With r²SCAN, we obtain for tetragonal tungsten silicide a resistivity at 300 K of a square wire 8 nm wide in r2SCAN of 25.3 μΩ cm.